Simulation summary

formula  symmetry  method  result
Sr₂Ag₂Ge  C2/m, monoclinic  r2SCAN  Sr 4d PDOS at EF (states/eV/Sr atom) 0.49; Ag 4d PDOS at EF (states/eV/Ag atom) 0.069; Ge 4s PDOS at EF (states/eV/Ge atom) 0.016; Ge 4p PDOS at EF (states/eV/Ge atom) 0.99
Sr₇La  Fm3̄m, cubic  r2SCAN  Sr 4d PDOS at EF (states/eV/Sr atom) 0.63; La 5d PDOS at EF (states/eV/La atom) 0.71; La 4f PDOS at EF (states/eV/La atom) 0.050